First-principles data

[r2SCAN+rVV10] La2MgBi5 in Cmmm: unit cell volume (16 atoms) = 481.0 Å³